Compound, Symmetry, Case, Method, Remark, Result
γ-orthorhombic B, -, substitutional Pd impurity (Pd(B)), "r2SCAN, against HSE06's band edges", -, donor depth below E_c 0.54 eV; energy of the defect's acceptor level (E_VBM = 0) 1.94 eV; ionisation energy of the defect's deepest level with respect to the closer band edge 0.54 eV
palladium silicide PdSi64, P-43m, Mn interstitial defect (Mn(i)), "r2SCAN, against HSE06's band edges", -, donor depth below E_c 0.36 eV; ionisation energy of the defect's deepest level with respect to the closer band edge 0.36 eV
Ca5Ga6O14, Cmc21, interstitial Mg, "r2SCAN, against HSE06's band edges", -, donor depth below E_c 1.03 eV; ionisation energy of the defect's deepest level with respect to the closer band edge 1.03 eV
scheelite-type YVO4, -, Ni replacing Y (Ni(Y)), "r2SCAN, against HSE06's band edges", -, donor depth below E_c 3.70 eV; energy of the defect's acceptor level (E_VBM = 0) 1.14 eV; ionisation energy of the defect's deepest level with respect to the closer band edge 1.14 eV
Ag2In2Te3Se, C2, interstitial Br, "r2SCAN+rVV10, against HSE06's band edges", -, donor depth below E_c 0.29 eV; energy of the defect's acceptor level (E_VBM = 0) 0.66 eV; ionisation energy of the defect's deepest level with respect to the closer band edge 0.29 eV
TeSe, P1, interstitial Zn, "r2SCAN+rVV10, against HSE06's band edges", -, donor depth below E_c 0.49 eV; ionisation energy of the defect's deepest level with respect to the closer band edge 0.49 eV
aluminum sulfide AlS, R3m, P interstitial defect (P(i)), "r2SCAN+rVV10, against HSE06's band edges", -, donor depth below E_c 0.94 eV; energy of the defect's acceptor level (E_VBM = 0) 1.39 eV; ionisation energy of the defect's deepest level with respect to the closer band edge 0.94 eV
LiNbO3-type ZnTiO3, R3c, Y replacing Ti (Y(Ti)), "r2SCAN, against HSE06's band edges", -, donor depth below E_c 4.30 eV; energy of the defect's acceptor level (E_VBM = 0) 0.47 eV; ionisation energy of the defect's deepest level with respect to the closer band edge 0.47 eV
Mg4Se3S, R3m, Na interstitial defect (Na(i)), a hydrogen-like model (on r2SCAN+rVV10's band mass), a hydrogen-like estimate, donor depth below E_c 0.07 eV; ionisation energy of the defect's deepest level with respect to the closer band edge 0.07 eV
Sr3SnO, P63/mmc, interstitial H, "r2SCAN, against HSE06's band edges", -, donor depth below E_c 0.92 eV; energy of the defect's acceptor level (E_VBM = 0) 0.26 eV; ionisation energy of the defect's deepest level with respect to the closer band edge 0.26 eV; H⁺ interstitial formation energy at the valence band edge 0.76 eV
Li2PdBr4, Cmce, Se on Br's site, "r2SCAN+rVV10, against HSE06's band edges", -, donor depth below E_c 1.80 eV; dopant acceptor ionisation energy from the valence-band edge 1.53 eV; ionisation energy of the defect's deepest level with respect to the closer band edge 0.74 eV
AgHg2AlTe4, I-42m, interstitial H, "r2SCAN, against HSE06's band edges", -, donor depth below E_c 0.04 eV; energy of the defect's acceptor level (E_VBM = 0) 0.87 eV; ionisation energy of the defect's deepest level with respect to the closer band edge 0.04 eV; H⁺ interstitial formation energy at the valence band edge 0.95 eV
ZrMoO5, C2/c, interstitial C, "r2SCAN, against HSE06's band edges", -, donor depth below E_c 0.28 eV; ionisation energy of the defect's deepest level with respect to the closer band edge 0.97 eV
aluminum titanium oxide Al2TiO5, C2/c, F interstitial defect (F(i)), "r2SCAN, against HSE06's band edges", -, donor depth below E_c 1.97 eV; energy of the defect's acceptor level (E_VBM = 0) 2.18 eV; ionisation energy of the defect's deepest level with respect to the closer band edge 1.97 eV
IrN2, P21/c, interstitial Li, "r2SCAN, against HSE06's band edges", -, donor depth below E_c 0.10 eV; ionisation energy of the defect's deepest level with respect to the closer band edge 0.10 eV
BC2N, R3m, H interstitial defect (H(i)), "r2SCAN+rVV10, against HSE06's band edges", -, donor depth below E_c 1.69 eV; energy of the defect's acceptor level (E_VBM = 0) 3.33 eV; ionisation energy of the defect's deepest level with respect to the closer band edge 1.69 eV; H⁺ interstitial formation energy at the valence band edge 2.58 eV
Ag2Ga2Se3S, C2, Bi on Se's site, "r2SCAN, against HSE06's band edges", -, donor depth below E_c 1.20 eV; energy of the defect's acceptor level (E_VBM = 0) 1.31 eV; ionisation energy of the defect's deepest level with respect to the closer band edge 0.45 eV; peak emission energy E_em of the defect 1.05 eV; classical capture barrier height in the configuration coordinate diagram 1.02 eV
Cu6Zn3Sn3Se4S8, Cm, interstitial C, "r2SCAN, against HSE06's band edges", -, donor depth below E_c 0.61 eV; ionisation energy of the defect's deepest level with respect to the closer band edge 0.32 eV
indium tantalum oxide InTa7O19, P-6c2, Cu interstitial defect (Cu(i)), "r2SCAN, against HSE06's band edges", -, donor depth below E_c 0.78 eV; ionisation energy of the defect's deepest level with respect to the closer band edge 1.18 eV; energy of the defect's acceptor level (E_VBM = 0) 3.34 eV